1. RaSrLuBiO6 [Pc]: r2SCAN mean Bader charge (Ra) 1.61 e, mean Bader charge (Sr) 1.64 e, mean Bader charge (Lu) 2.19 e, mean Bader charge (Bi) 2.58 e, mean Bader charge (O) -1.34 e
2. TlPd₂F₈ [C2/c]: r2SCAN mean Bader charge (Tl) 1.94 e, mean Bader charge (Pd) 1.40 e, mean Bader charge (F) -0.59 e
3. Ti4FeRu3 [Pmmm]: r2SCAN mean Bader charge (Ti) 1.40 e, mean Bader charge (Fe) -1.06 e, mean Bader charge (Ru) -1.52 e
4. Ce₂ScB₆C₃ [P6/mmm]: r2SCAN mean Bader charge (Ce) 1.74 e, mean Bader charge (Sc) 1.63 e, mean Bader charge (B) 0.30 e, mean Bader charge (C) -2.31 e
5. Fr₂LiBiI₆ [Fm-3m]: r2SCAN+rVV10 mean Bader charge (Fr) 0.85 e, mean Bader charge (Li) 0.91 e, mean Bader charge (Bi) 1.23 e, mean Bader charge (I) -0.64 e
6. In2Sn2Se5 [C2/m]: r2SCAN+rVV10 mean Bader charge (In) 1.12 e, mean Bader charge (Sn) 0.97 e, mean Bader charge (Se) -0.83 e
7. ScZrFeNi [F-43m]: r2SCAN mean Bader charge (Sc) 1.46 e, mean Bader charge (Zr) 1.28 e, mean Bader charge (Fe) -1.30 e, mean Bader charge (Ni) -1.44 e
8. C₂H₈ONI [P-1]: r2SCAN+rVV10 mean Bader charge (C) 0.39 e, mean Bader charge (H) 0.28 e, mean Bader charge (O) -1.18 e, mean Bader charge (N) -1.15 e, mean Bader charge (I) -0.71 e
9. Na₂Ti₂Bi₂O [I4/mmm]: r2SCAN mean Bader charge (Na) 0.81 e, mean Bader charge (Ti) 1.37 e, mean Bader charge (Bi) -1.47 e, mean Bader charge (O) -1.43 e
10. Dy₂Ru₃Ge₅ [Ibam]: r2SCAN mean Bader charge (Dy) 1.64 e, mean Bader charge (Ru) -0.74 e, mean Bader charge (Ge) -0.21 e
11. LaSc₂In₂ [P4/mbm]: r2SCAN mean Bader charge (La) 0.91 e, mean Bader charge (Sc) 1.26 e, mean Bader charge (In) -1.72 e
12. Ba₄Sn₃O₁₀ [Cmce]: r2SCAN mean Bader charge (Ba) 1.60 e, mean Bader charge (Sn) 2.46 e, mean Bader charge (O) -1.38 e
13. CaCu₄S₃ [Cmcm]: r2SCAN mean Bader charge (Ca) 1.54 e, mean Bader charge (Cu) 0.40 e, mean Bader charge (S) -1.05 e
14. CaMn3Cl8 [R-3m]: r2SCAN+U+rVV10 mean Bader charge (Ca) 1.58 e, mean Bader charge (Mn) 1.45 e, mean Bader charge (Cl) -0.74 e
15. Au₆GaBi [P4/mmm]: r2SCAN mean Bader charge (Au) -0.26 e, mean Bader charge (Ga) 0.85 e, mean Bader charge (Bi) 0.69 e
16. Sc₄CNS₂ [P2/m]: r2SCAN mean Bader charge (Sc) 1.76 e, mean Bader charge (C) -2.21 e, mean Bader charge (N) -1.95 e, mean Bader charge (S) -1.43 e
17. NbSiSb [P4/nmm]: r2SCAN mean Bader charge (Nb) 0.91 e, mean Bader charge (Si) -0.41 e, mean Bader charge (Sb) -0.50 e
18. ordered SrIn₂.₅Ga₁.₅ [P-4m2]: r2SCAN mean Bader charge (Sr) 1.41 e, mean Bader charge (In) -0.31 e, mean Bader charge (Ga) -0.43 e
19. HfZrPdZn [P4mm]: r2SCAN mean Bader charge (Hf) 1.39 e, mean Bader charge (Zr) 1.24 e, mean Bader charge (Pd) -1.59 e, mean Bader charge (Zn) -1.04 e
20. LaY₃Se₄ [Pm-3m]: r2SCAN+rVV10 mean Bader charge (La) 1.50 e, mean Bader charge (Y) 1.69 e, mean Bader charge (Se) -1.64 e
21. C₁₅H₁₈BrNO₄S [P2₁]: r2SCAN+rVV10 mean Bader charge (C) 0.31 e, mean Bader charge (H) 0.09 e, mean Bader charge (O) -1.22 e, mean Bader charge (N) -1.23 e, mean Bader charge (S) 0.03 e, mean Bader charge (Br) -0.08 e
22. Hf₂AlSi [P2₁/m]: r2SCAN mean Bader charge (Hf) 1.22 e, mean Bader charge (Al) -0.04 e, mean Bader charge (Si) -2.40 e
23. MnCrO4 [P2/c]: r2SCAN+U mean Bader charge (Mn) 2.05 e, mean Bader charge (Cr) 2.09 e, mean Bader charge (O) -1.04 e
24. Sc₂Pt [Pnma]: r2SCAN mean Bader charge (Sc) 1.50 e, mean Bader charge (Pt) -3.00 e